Mo7V [R-3m] by r2SCAN => nearest neighbours (V–Mo) 2.69 Å
TiBe3 [R-3m] by r2SCAN => nearest neighbours (Be–Be) 2.15 Å, nearest neighbours (Ti–Be) 2.59 Å
GaIrCoV [F-43m] by r2SCAN => nearest neighbours (Co–Ga) 2.57 Å, nearest neighbours (V–Co) 2.57 Å, nearest neighbours (V–Ir) 2.57 Å
UCrCsS4 [P-1] by r²SCAN+rVV10 => nearest neighbours (Cr–S) 2.25 Å, nearest neighbours (U–S) 2.67 Å, nearest neighbours (Cs–S) 3.37 Å
CaAu2Sn3 [C2/m] by r2SCAN => nearest neighbours (Au–Sn) 2.77 Å, nearest neighbours (Ca–Au) 3.15 Å
C14H8N2 [P2_1/c] by r²SCAN+rVV10 => nearest neighbours (C–H) 1.08 Å, nearest neighbours (C–N) 1.33 Å, nearest neighbours (C–C) 1.36 Å
Sn2NiY [Pnma] by r2SCAN => nearest neighbours (Ni–Sn) 2.48 Å, nearest neighbours (Y–Ni) 3.11 Å, nearest neighbours (Y–Sn) 3.12 Å
Fe17Gd2N3 [R-3m] by r2SCAN => nearest neighbours (Fe–N) 1.89 Å, nearest neighbours (Fe–Fe) 2.41 Å, nearest neighbours (Gd–N) 2.52 Å
C36H36Fe2O2S2Sn [P1] by r²SCAN+rVV10 => nearest neighbours (H–C) 1.08 Å, nearest neighbours (C–C) 1.38 Å, nearest neighbours (O–S) 1.50 Å, nearest neighbours (Fe–C) 2.01 Å, nearest neighbours (Sn–C) 2.14 Å
YZr2Cu [Immm] by r2SCAN => nearest neighbours (Zr–Cu) 2.81 Å, nearest neighbours (Y–Cu) 2.99 Å
AuPt4Pd2 [C2/m] by r2SCAN => nearest neighbours (Pt–Pt) 2.75 Å, nearest neighbours (Pd–Pt) 2.78 Å, nearest neighbours (Pd–Au) 2.79 Å
Co2Sr4BaN4 [P4/ncc] by r2SCAN => nearest neighbours (Co–N) 1.79 Å, nearest neighbours (Sr–N) 2.59 Å, nearest neighbours (Ba–N) 2.94 Å
RuCoSr2Si2 [P-4m2] by r²SCAN+rVV10 => nearest neighbours (Co–Si) 2.31 Å, nearest neighbours (Ru–Si) 2.31 Å, nearest neighbours (Sr–Si) 3.23 Å
Nd2B6O10(OH)4·H2O [C2/c] by r²SCAN+rVV10 => nearest neighbours (H–O) 0.99 Å, nearest neighbours (B–O) 1.36 Å, nearest neighbours (Nd–O) 2.40 Å
Pu2NI3 [C2/m] by r²SCAN+rVV10 => nearest neighbours (Pu–N) 2.28 Å, nearest neighbours (Pu–I) 3.14 Å
UCdCa2S6 [R3] by r²SCAN+rVV10 => nearest neighbours (U–S) 2.54 Å, nearest neighbours (Cd–S) 2.62 Å, nearest neighbours (Ca–S) 2.78 Å